With RPBE, we obtain for tetragonal strontium zirconate a unit cell volume (20 atoms) of 290.3 Å³.
Calculations on monoclinic As1 La6 P2 Sb3 (C2/m) with r2SCAN+rVV10 yield a unit cell volume of 752.9 Å³ and a number of atoms in the cell of 24.
Calculations on orthorhombic ordered Ta0.75Nb0.25W (Pmm2) with PET-OMAD-S (machine-learned potential) yield a unit cell volume of 135.1 Å³, a number of atoms in the cell of 8 and a volume per atom of 16.89 Å³.
Calculations on cubic Au1 Ga1 Hf1 (F-43m) with PBE yield a unit cell volume (Z = 4) of 247.1 Å³.
With r2SCAN, we obtain for CuIn2S4 (Fd-3m) a unit cell volume (56 atoms) of 1164 Å³ and a volume per atom of 20.79 Å³.
Calculations on orthorhombic Ba10 Cu15 Gd3 O35 Y2 (Pmmm) with r2SCAN yield a unit cell volume of 864.5 Å³, a number of formula units Z of 1 and a volume per atom of 13.30 Å³.
With r2SCAN+U, we obtain for Ca16SnMo15O48 (P-1) a unit cell volume of 961.6 Å³ and a number of atoms in the cell of 80.
With PET-MAD-S 1.6 (machine-learned potential), we obtain for tetragonal Mg1 Sc1 Ti1 (I4mm) a unit cell volume of 128.1 Å³, a number of formula units Z of 2 and a volume per atom of 21.35 Å³.
With r2SCAN+rVV10, we obtain for tetragonal Br4 Ca1 Cs2 (I4/mmm) a unit cell volume (Z = 2) of 563.9 Å³.
Calculations on monoclinic ordered Bi2Te0.5Se2.5 (Cm) with LDA yield a unit cell volume (20 atoms) of 566.6 Å³.
Calculations on trigonal K1 S2 Sc1 (P-3m1) with rev-vdW-DF2 yield a unit cell volume (4 atoms) of 91.81 Å³.
Calculations on orthorhombic Bi4 Ga1 In3 (Pmm2) with PBE+D4 yield a unit cell volume of 231.3 Å³, a number of formula units Z of 1 and a volume per atom of 28.92 Å³.
Calculations on hcp technetium (P6_3/mmc) with PBEsol yield a unit cell volume of 27.95 Å³ and a number of atoms in the cell of 2.
With MACE-MPA-0 (machine-learned potential), we obtain for rhombohedral Au1 Co1 S2 (R-3m) a unit cell volume (hexagonal axes, 12 atoms) of 206.3 Å³.
With r2SCAN+rVV10, we obtain for monoclinic As1 Ge1 Te2 Th4 (P2/m) a unit cell volume of 236.2 Å³, a number of atoms in the cell of 8 and a volume per atom of 29.52 Å³.
With MACE-MPA-0 (machine-learned potential), we obtain for rhombohedral Cl1 K1 P1 Ti1 (R3m) a unit cell volume (hexagonal axes, Z = 3) of 279.4 Å³.
With r2SCAN, we obtain for rhombohedral strontium hexafluorosilicate (SrSiF6) (R-3m) a unit cell volume (hexagonal axes) of 279.1 Å³ and a number of atoms in the cell of 24.
With SevenNet-0 (machine-learned potential), we obtain for tetragonal lanthanum arsenate (LaAsO4) (I4_1/amd) a unit cell volume of 369.6 Å³ and a number of formula units Z of 4.
With PET-OMAD-S (machine-learned potential), we obtain for Sc2Te2Se (Cc) a unit cell volume (Z = 4) of 545.9 Å³ and a volume per atom of 27.30 Å³.
With PBEsol, we obtain for monoclinic Au1 Li1 O2 (C2/c) a unit cell volume (16 atoms) of 205.7 Å³.
Calculations on tetragonal In1 La1 Si1 Zn2 (I4mm) with PBEsol yield a unit cell volume (10 atoms) of 201.4 Å³.
With r2SCAN, we obtain for tetragonal Co1 La1 P2 (P4/nmm) a unit cell volume (Z = 2) of 145.0 Å³.
With PBEsol, we obtain for tetragonal Co2 Si2 U1 (P4/nmm) a unit cell volume of 137.6 Å³ and a number of atoms in the cell of 10.
With PBE, we obtain for double perovskite Ca2CrWO6 a unit cell volume (Z = 2) of 229.8 Å³.
With r2SCAN, we obtain for orthorhombic Ge1 La1 Zn3 (Cmcm) a unit cell volume (20 atoms) of 384.0 Å³.
With rev-vdW-DF2, we obtain for NbV2Se4Te2 (P3m1) a unit cell volume of 205.0 Å³ and a number of formula units Z of 1.
Calculations on monoclinic Co5 Mo1 Ru1 W1 (C2) with r2SCAN yield a unit cell volume of 562.5 Å³ and a number of formula units Z of 6.
With MACE-MPA-0 (machine-learned potential), we obtain for hexagonal tantalum diboride a unit cell volume (3 atoms) of 27.66 Å³.
With HSE06, we obtain for orthorhombic Pb2 S3 Sn1 (Pmmn) a unit cell volume (12 atoms) of 321.6 Å³.
Calculations on TaVN2 (P-6m2) with PBE yield a unit cell volume (Z = 1) of 39.53 Å³.
Calculations on BeZnTe2 (R3m) with PBEsol+D3(BJ) yield a unit cell volume (hexagonal axes) of 288.0 Å³ and a number of formula units Z of 3.
Calculations on tetragonal Sb2 Te1 (P4/nmm) with HSE06+D3(BJ) yield a unit cell volume of 160.7 Å³ and a number of formula units Z of 2.